Simulation summary

compound & space group & case & functional & remark & result \\
\hline
barium iodate & C2/c & - & r2SCAN & - & rms displacement along one axis at 298 K (Ba) 0.112 Å; rms displacement along one axis at 298 K (I) 0.111 Å; rms displacement along one axis at 298 K (O) 0.139 Å \\
CaGeO3 & P-1 & Sb on Ge's site, site 2i at 0.15 0.91 0.22 & DD-RSH-CAM & further charges may be stable & transition level above valence band (+1/-1) 5.33 eV; transition level below conduction band (+1/-1) 1.94 eV \\
BaSrF₄ & P4/mmm & - & PBEsol & - & volume 17.6 Å³ per atom \\
dinickel trioxide & R3̄ & - & r²SCAN+U & - & shear modulus 107 GPa; Young's modulus 275 GPa \\